Calculated properties

With DFT (r2SCAN), we obtain for intermetallic Fe₃CoRh₁₂ (P4/mmm) a unit-cell volume (Z = 1) of 214.7 Å³. Calculations on nickel titanium sulfide (NiTi₂S₄) (C2/m) with HISS yield a unit-cell volume (Z = 2) of 222.4 Å³. Calculations on sigma-Ni₂P₂O₇ (P2₁/c) with PBE+U yield a unit-cell volume (22 atoms) of 235.8 Å³. Calculations on zirconium oxide (Zr₃O) (P3̄1c) with DFT (r2SCAN) yield a unit-cell volume (Z = 4) of 288.4 Å³ and a volume per atom of 18.03 Å³. With DFT-PBEsol, we obtain for intermetallic Mg₃La₃IrPd₂ (P6̄2m) a unit-cell volume (9 atoms) of 205.2 Å³. Calculations on CrAlF5 (Immm) with DFT (LDA) yield a unit-cell volume of 159.5 Å³, a number of formula units Z of 2 and a volume per atom of 11.39 Å³. With SevenNet-l3i5 (machine-learned potential), we obtain for intermetallic PdNi₂ (Immm) a unit-cell volume of 75.21 Å³, a number of formula units Z of 2 and a volume per atom of 12.53 Å³. Calculations on lutetium chromium germanide (LuCrGe₂) (Cmcm) with DFT-PBEsol yield a unit-cell volume (16 atoms) of 294.1 Å³.